First-principles data

r2SCAN meta-GGA run on Ba7 Na3 Pt2 (#65) finished: interband ε2 (3 eV) = 3.8, interband ε2 (5 eV) = 2.1
r2SCAN meta-GGA run on Ta6W2Mo (C2/m) finished: interband ε2 (3 eV) = 18, interband ε2 (5 eV) = 18
r2SCAN meta-GGA run on Ir2 La1 Sn2 (#129) finished: interband ε2 (0.5 eV) = 33, interband ε2 (0.75 eV) = 40, interband ε2 (1 eV) = 40, interband ε2 (1.25 eV) = 29, interband ε2 (1.5 eV) = 20, interband ε2 (2 eV) = 16
r2SCAN meta-GGA run on Ag3 Ca1 Sr1 (#63) finished: interband ε2 (0.5 eV) = 49, interband ε2 (0.75 eV) = 24, interband ε2 (1 eV) = 22, interband ε2 (1.25 eV) = 23, interband ε2 (1.5 eV) = 17, interband ε2 (2 eV) = 9.6
r2SCAN meta-GGA run on LaYInAl (F-43m) finished: interband ε2 (3 eV) = 9.9, interband ε2 (5 eV) = 4.6
r2SCAN meta-GGA run on Co1 Cu1 Sc2 (#123) finished: interband ε2 (0.5 eV) = 52, interband ε2 (0.75 eV) = 46, interband ε2 (1 eV) = 18, interband ε2 (1.25 eV) = 14, interband ε2 (1.5 eV) = 11, interband ε2 (2 eV) = 12
r2SCAN+rVV10 run on Cd1 Cu2 Ge1 Se2 Te2 (#42) finished: interband ε2 (0.5 eV) = 3.1, interband ε2 (0.75 eV) = 3.7, interband ε2 (1 eV) = 5.2, interband ε2 (1.25 eV) = 6.7, interband ε2 (1.5 eV) = 9.5, interband ε2 (2 eV) = 4.5
r2SCAN meta-GGA run on Au5Sn (R32) finished: interband ε2 (3 eV) = 8.5, interband ε2 (5 eV) = 5.4
r2SCAN meta-GGA run on LaNiC (P-1) finished: interband ε2 (0.5 eV) = 15, interband ε2 (0.75 eV) = 10, interband ε2 (1 eV) = 11, interband ε2 (1.25 eV) = 16, interband ε2 (1.5 eV) = 16, interband ε2 (2 eV) = 15
r2SCAN meta-GGA run on Ag1 Au4 Zn15 (#123) finished: interband ε2 (3 eV) = 6.4, interband ε2 (5 eV) = 2.9
r2SCAN meta-GGA run on ScCuBi2 (P4/nmm) finished: interband ε2 (3 eV) = 14, interband ε2 (5 eV) = 8.5
r2SCAN meta-GGA run on Nb2 Si1 (#62) finished: interband ε2 (3 eV) = 17, interband ε2 (5 eV) = 11
r2SCAN meta-GGA run on In3 La3 Rh2 (#12) finished: interband ε2 (3 eV) = 13, interband ε2 (5 eV) = 8.1
r2SCAN meta-GGA run on Cu3 Ga4 Ge1 Sr2 (#115) finished: interband ε2 (0.5 eV) = 74, interband ε2 (0.75 eV) = 69, interband ε2 (1 eV) = 33, interband ε2 (1.25 eV) = 19, interband ε2 (1.5 eV) = 16, interband ε2 (2 eV) = 18
r2SCAN meta-GGA run on Au3 Mg4 Rh1 (#123) finished: interband ε2 (0.5 eV) = 75, interband ε2 (0.75 eV) = 55, interband ε2 (1 eV) = 53, interband ε2 (1.25 eV) = 38, interband ε2 (1.5 eV) = 27, interband ε2 (2 eV) = 13
r2SCAN meta-GGA run on Hf2 In1 Zn2 (#127) finished: interband ε2 (3 eV) = 14, interband ε2 (5 eV) = 11
r2SCAN meta-GGA run on Au6 Sn3 Sr2 (#189) finished: interband ε2 (3 eV) = 10, interband ε2 (5 eV) = 4.9
r2SCAN meta-GGA run on Hf2 Mg1 Pd3 (#164) finished: interband ε2 (0.5 eV) = 119, interband ε2 (0.75 eV) = 46, interband ε2 (1 eV) = 23, interband ε2 (1.25 eV) = 13, interband ε2 (1.5 eV) = 8.6, interband ε2 (2 eV) = 6.5
r2SCAN meta-GGA run on ordered Hf₀.₅Zr₀.₅ (#51) finished: interband ε2 (0.5 eV) = 22, interband ε2 (0.75 eV) = 44, interband ε2 (1 eV) = 44, interband ε2 (1.25 eV) = 33, interband ε2 (1.5 eV) = 33, interband ε2 (2 eV) = 29
r2SCAN meta-GGA run on Ni2 Sc6 Sn1 (#71) finished: interband ε2 (3 eV) = 12, interband ε2 (5 eV) = 7.9
r2SCAN meta-GGA run on Ag3 Li1 O6 Ru2 (#12) finished: interband ε2 (0.5 eV) = 12, interband ε2 (0.75 eV) = 7.5, interband ε2 (1 eV) = 7.5, interband ε2 (1.25 eV) = 3.6, interband ε2 (1.5 eV) = 0.70, interband ε2 (2 eV) = 5.2
r2SCAN+U run on Nb2 O6 Sr1 Ti2 (#123) finished: interband ε2 (3 eV) = 6.9, interband ε2 (5 eV) = 5.4
r2SCAN meta-GGA run on ScTl (P4/mmm) finished: interband ε2 (3 eV) = 12, interband ε2 (5 eV) = 10
r2SCAN meta-GGA run on Al1 Ca1 (#63) finished: interband ε2 (0.5 eV) = 12, interband ε2 (0.75 eV) = 14, interband ε2 (1 eV) = 22, interband ε2 (1.25 eV) = 27, interband ε2 (1.5 eV) = 30, interband ε2 (2 eV) = 13
r2SCAN meta-GGA run on Fe3 Ga2 Y1 (#191) finished: interband ε2 (0.5 eV) = 48, interband ε2 (0.75 eV) = 38, interband ε2 (1 eV) = 30, interband ε2 (1.25 eV) = 32, interband ε2 (1.5 eV) = 26, interband ε2 (2 eV) = 17
r2SCAN meta-GGA run on LaNi5B2 (Immm) finished: interband ε2 (3 eV) = 14, interband ε2 (5 eV) = 6.0
r2SCAN meta-GGA run on spinel CuRh2S4 (Fd-3m) finished: interband ε2 (3 eV) = 15, interband ε2 (5 eV) = 4.5
r2SCAN meta-GGA run on NbVSi2As2 (P4mm) finished: interband ε2 (0.5 eV) = 32, interband ε2 (0.75 eV) = 20, interband ε2 (1 eV) = 14, interband ε2 (1.25 eV) = 16, interband ε2 (1.5 eV) = 18, interband ε2 (2 eV) = 19
r2SCAN meta-GGA run on Pd2 Ti1 (#71) finished: interband ε2 (3 eV) = 29, interband ε2 (5 eV) = 8.8
r2SCAN meta-GGA run on Ge2 Ir1 Rh1 Zn4 (#187) finished: interband ε2 (0.5 eV) = 20, interband ε2 (0.75 eV) = 14, interband ε2 (1 eV) = 8.5, interband ε2 (1.25 eV) = 8.3, interband ε2 (1.5 eV) = 13, interband ε2 (2 eV) = 13
r2SCAN meta-GGA run on Ga4 La1 Pd8 (#139) finished: interband ε2 (0.5 eV) = 98, interband ε2 (0.75 eV) = 50, interband ε2 (1 eV) = 30, interband ε2 (1.25 eV) = 26, interband ε2 (1.5 eV) = 23, interband ε2 (2 eV) = 18
r2SCAN meta-GGA run on Mo2 Nb3 W1 (#74) finished: interband ε2 (3 eV) = 21, interband ε2 (5 eV) = 21